Computed values

Within r²SCAN, rhombohedral Co2Ru3Ga3 in R3m, #160 is found to have a shear modulus of 79 GPa and a Young's modulus of elasticity of 209 GPa.
As measured, InS (Pnnm) has a density of 5.18 g/cm³. monoclinic InS in C2/m, #12 was studied in r2SCAN+rVV10, where its shear modulus equals 20.4 GPa, its Young's modulus of elasticity equals 51.4 GPa, its Poisson's ratio (μ) equals 0.26, its crystallographic density D_x equals 5.20 g/cm3, its bulk modulus B equals 21.9 GPa and its universal anisotropy index (5G_V/G_R + K_V/K_R − 6) equals 5.1.